Calculated properties

Within SOGGA, monoclinic Sn5PbS2Se4 in C2/m, No. 12 (remark: doubtful: the cell and its end members may not have kept one structure) is found to have an energy of mixing from Pb3SSe2 and Sn3SSe2 in the Immm structure of 0.412 meV/atom.